Calculated properties

AlCu3Mg2 (P6_3/mmc)
functional: r²SCAN
modulus of the copper nuclear quadrupole coupling e²Qq/h: 21.9 MHz
frequency of the uppermost Cu NQR line: 11.8 MHz
Vzz(Al): -1.72 ×10²¹ V/m²
EFG asymmetry parameter η at the Al site: 0.00
modulus of the aluminum nuclear quadrupole coupling e²Qq/h: 6.10 MHz
frequency of the uppermost Al NQR line: 1.83 MHz

Ba2In3Bi2 (C2/m)
functional: r2SCAN+rVV10
modulus of the bismuth nuclear quadrupole coupling e²Qq/h: 499 MHz
frequency of the uppermost Bi NQR line: 80.9 MHz

AuGeLaMg2 (I4mm)
functional: r²SCAN
modulus of the magnesium nuclear quadrupole coupling e²Qq/h: 4.67 MHz
frequency of the uppermost Mg NQR line: 1.37 MHz
Vzz(Ge): 6.09 ×10²¹ V/m²
EFG asymmetry parameter η at the Ge site: 0.00
modulus of the germanium nuclear quadrupole coupling e²Qq/h: 28.9 MHz
frequency of the uppermost Ge NQR line: 4.81 MHz

Ta3V2Ga3 (P63/mcm)
functional: r²SCAN
modulus of the vanadium nuclear quadrupole coupling e²Qq/h: 3.33 MHz
frequency of the uppermost V NQR line: 0.714 MHz
Vzz(Ga): 6.15 ×10²¹ V/m²
EFG asymmetry parameter η at the Ga site: 0.52
modulus of the gallium nuclear quadrupole coupling e²Qq/h: 25.4 MHz
frequency of the uppermost Ga NQR line: 13.3 MHz

Co9Nb2Zr (R-3m)
functional: r²SCAN
modulus of the niobium nuclear quadrupole coupling e²Qq/h: 41.8 MHz
frequency of the uppermost Nb NQR line: 6.97 MHz

Cu4Ge3SbSr2 (P-4m2)
functional: r²SCAN
modulus of the antimony nuclear quadrupole coupling e²Qq/h: 236 MHz
frequency of the uppermost Sb NQR line: 70.8 MHz

AlCuPdZn (P4mm)
functional: r²SCAN
modulus of the copper nuclear quadrupole coupling e²Qq/h: 4.93 MHz
frequency of the uppermost Cu NQR line: 2.47 MHz
Vzz(Zn): -0.65 ×10²¹ V/m²
EFG asymmetry parameter η at the Zn site: 0.00
modulus of the zinc nuclear quadrupole coupling e²Qq/h: 1.91 MHz
frequency of the uppermost Zn NQR line: 0.572 MHz

GaNb2S4 (Imm2)
functional: r²SCAN
modulus of the niobium nuclear quadrupole coupling e²Qq/h: 33.4 MHz
frequency of the uppermost Nb NQR line: 5.56 MHz

As3Co3NiS5 (R3)
functional: r²SCAN
modulus of the cobalt nuclear quadrupole coupling e²Qq/h: 34.9 MHz
frequency of the uppermost Co NQR line: 6.91 MHz
Vzz(As): 22.8 ×10²¹ V/m²
EFG asymmetry parameter η at the As site: 0.36
modulus of the arsenic nuclear quadrupole coupling e²Qq/h: 172 MHz
frequency of the uppermost As NQR line: 87.7 MHz

H2MgO8S2 (P2_1/c)
functional: r²SCAN
modulus of the hydrogen nuclear quadrupole coupling e²Qq/h: 0.219 MHz
frequency of the uppermost H NQR line: 0.173 MHz
Vzz(S): 4.11 ×10²¹ V/m²
EFG asymmetry parameter η at the S site: 0.19
modulus of the sulfur nuclear quadrupole coupling e²Qq/h: 6.89 MHz
frequency of the uppermost S NQR line: 3.46 MHz

BiNpO6Sr (P-31c)
functional: r²SCAN
modulus of the bismuth nuclear quadrupole coupling e²Qq/h: 25.1 MHz
frequency of the uppermost Bi NQR line: 4.18 MHz
Vzz(Np): 24.4 ×10²¹ V/m²
EFG asymmetry parameter η at the Np site: 0.00
Vzz(O): 3.33 ×10²¹ V/m²
EFG asymmetry parameter η at the O site: 0.83

In2Sr3Zn2 (C2/m)
functional: r²SCAN
modulus of the indium nuclear quadrupole coupling e²Qq/h: 229 MHz
frequency of the uppermost In NQR line: 35.8 MHz

MgPd6As2 (C2/m)
functional: r²SCAN
modulus of the arsenic nuclear quadrupole coupling e²Qq/h: 41.4 MHz
frequency of the uppermost As NQR line: 23.3 MHz

double perovskite CoMnNd2O6
functional: r2SCAN+U
modulus of the manganese nuclear quadrupole coupling e²Qq/h: 4.76 MHz
frequency of the uppermost Mn NQR line: 1.34 MHz

Ca2Pd7Pt2Sr (R-3m)
functional: r²SCAN
modulus of the calcium nuclear quadrupole coupling e²Qq/h: 0.554 MHz
frequency of the uppermost Ca NQR line: 0.119 MHz

ordered GdBeGe0.5Si0.5 (P-6m2)
functional: r²SCAN
modulus of the germanium nuclear quadrupole coupling e²Qq/h: 10.0 MHz
frequency of the uppermost Ge NQR line: 1.67 MHz
Vzz(Si): 0.31 ×10²¹ V/m²
EFG asymmetry parameter η at the Si site: 0.00

I6InK3Rb2 (C2/m)
functional: r2SCAN+rVV10
modulus of the indium nuclear quadrupole coupling e²Qq/h: 7.08 MHz
frequency of the uppermost In NQR line: 1.13 MHz

CuLu2O14S2Te2 (P-1)
functional: r2SCAN+U
modulus of the sulfur nuclear quadrupole coupling e²Qq/h: 2.75 MHz
frequency of the uppermost S NQR line: 1.38 MHz

BiLu2O2 (I4/mmm)
functional: r²SCAN
modulus of the bismuth nuclear quadrupole coupling e²Qq/h: 836 MHz
frequency of the uppermost Bi NQR line: 139 MHz
Vzz(O): 1.14 ×10²¹ V/m²
EFG asymmetry parameter η at the O site: 0.00
modulus of the oxygen nuclear quadrupole coupling e²Qq/h: 0.703 MHz
frequency of the uppermost O NQR line: 0.211 MHz

BiGaO6Se (P-31c)
functional: r²SCAN
modulus of the oxygen nuclear quadrupole coupling e²Qq/h: 8.77 MHz
frequency of the uppermost O NQR line: 2.46 MHz

Bi2Hf3Ni4Sb2 (I-42m)
functional: r²SCAN
modulus of the bismuth nuclear quadrupole coupling e²Qq/h: 183 MHz
frequency of the uppermost Bi NQR line: 30.4 MHz
Vzz(Sb): -7.41 ×10²¹ V/m²
EFG asymmetry parameter η at the Sb site: 0.38
modulus of the antimony nuclear quadrupole coupling e²Qq/h: 97.3 MHz
frequency of the uppermost Sb NQR line: 28.4 MHz

CoNi (P-3m1)
functional: r²SCAN
modulus of the nickel nuclear quadrupole coupling e²Qq/h: 0.300 MHz
frequency of the uppermost Ni NQR line: 0.150 MHz

InSrZn3 (I4mm)
functional: r²SCAN
modulus of the indium nuclear quadrupole coupling e²Qq/h: 35.1 MHz
frequency of the uppermost In NQR line: 5.85 MHz

Ge4NbV (C2/m)
functional: r²SCAN
modulus of the vanadium nuclear quadrupole coupling e²Qq/h: 1.74 MHz
frequency of the uppermost V NQR line: 0.336 MHz

ordered Mg0.25Cd0.5Zn0.25Se (I-4)
functional: r2SCAN+rVV10
modulus of the zinc nuclear quadrupole coupling e²Qq/h: 0.676 MHz
frequency of the uppermost Zn NQR line: 0.203 MHz
Vzz(Se): -7.52 ×10²¹ V/m²
EFG asymmetry parameter η at the Se site: 0.28

AgI3KRb (P2_1/m)
functional: r2SCAN+rVV10
modulus of the potassium nuclear quadrupole coupling e²Qq/h: 0.603 MHz
frequency of the uppermost K NQR line: 0.304 MHz
Vzz(Ag): -1.36 ×10²¹ V/m²
EFG asymmetry parameter η at the Ag site: 0.93

Ag3As2KRb2 (R-3m)
functional: r2SCAN+rVV10
modulus of the potassium nuclear quadrupole coupling e²Qq/h: 1.05 MHz
frequency of the uppermost K NQR line: 0.525 MHz
Vzz(Ag): -19.5 ×10²¹ V/m²
EFG asymmetry parameter η at the Ag site: 0.21
Vzz(As): 3.64 ×10²¹ V/m²
EFG asymmetry parameter η at the As site: 0.00

AsMnS (Pmn2_1)
functional: r²SCAN
modulus of the sulfur nuclear quadrupole coupling e²Qq/h: 20.0 MHz
frequency of the uppermost S NQR line: 10.1 MHz

Ti2Pd2InAl (P-6m2)
functional: r²SCAN
modulus of the indium nuclear quadrupole coupling e²Qq/h: 247 MHz
frequency of the uppermost In NQR line: 41.2 MHz
Vzz(Al): 2.55 ×10²¹ V/m²
EFG asymmetry parameter η at the Al site: 0.01
modulus of the aluminum nuclear quadrupole coupling e²Qq/h: 9.05 MHz
frequency of the uppermost Al NQR line: 2.71 MHz

Sc2ZrSnN (P4/mmm)
functional: r²SCAN
modulus of the nitrogen nuclear quadrupole coupling e²Qq/h: 0.035 MHz
frequency of the uppermost N NQR line: 0.026 MHz

C8H7BrO2Ru (P-1)
functional: r2SCAN+rVV10
modulus of the bromine nuclear quadrupole coupling e²Qq/h: 327 MHz
frequency of the uppermost Br NQR line: 163 MHz

ordered NaMg0.5Zn0.5Sb (Ibam)
functional: r2SCAN+rVV10
modulus of the magnesium nuclear quadrupole coupling e²Qq/h: 1.18 MHz
frequency of the uppermost Mg NQR line: 0.332 MHz
Vzz(Zn): 1.15 ×10²¹ V/m²
EFG asymmetry parameter η at the Zn site: 0.35
modulus of the zinc nuclear quadrupole coupling e²Qq/h: 3.41 MHz
frequency of the uppermost Zn NQR line: 0.998 MHz